First-principles data

According to r²SCAN, C1 Rh3 Sc1 in Pm-3m has a volume of the unit cell of 67.40 Å³ and a number of formula units Z of 1.
At the SevenNet-l3i5 (machine-learned potential) level, Al1 Ga3 In2 Li2 in Immm shows a volume of the unit cell of 307.9 Å³, a number of formula units Z of 2 and a volume per atom of 19.25 Å³.
According to GFN1-xTB (tight binding), r-BN in R3m has a volume of the unit cell (hexagonal axes) of 55.45 Å³ and a number of formula units Z of 3.
According to LDA, Al1 La2 Lu1 O6 in C2/m has a volume of the unit cell of 245.6 Å³ and a number of atoms in the cell of 20.
At the r²SCAN level, Al3 Y2 Zn1 in Fmmm shows a volume of the unit cell (48 atoms) of 1001 Å³ and a volume per atom of 20.85 Å³.
At the MACE-MPA-0 (machine-learned potential) level, GaBSb2 in P-4m2 shows a volume of the unit cell (Z = 1) of 94.20 Å³.
According to r²SCAN, Fe6 La12 Mg1 in Im-3 has a volume of the unit cell (38 atoms) of 1107 Å³ and a volume per atom of 29.14 Å³.
According to HSE, LiBeAs in Pnma has a volume of the unit cell (12 atoms) of 164.8 Å³.
At the r²SCAN level, EuSi2O2N2 in P1 shows a volume of the unit cell (Z = 4) of 360.4 Å³.
At the HSE level, Hg3 Pb1 S4 in P-43m shows a volume of the unit cell of 225.5 Å³ and a number of formula units Z of 1.
At the WC level, Cs3Ga3Sb2AsH3 in R3 shows a volume of the unit cell (hexagonal axes) of 946.4 Å³ and a number of formula units Z of 3.
According to r²SCAN, KPt2B2 in I4/mmm has a volume of the unit cell of 187.2 Å³, a number of atoms in the cell of 10 and a volume per atom of 18.72 Å³.